First-principles data

intermetallic Hf4RhCu (Cmmm, orthorhombic) by PBEsol => volume of the unit cell (Z = 2) 216.7 Å³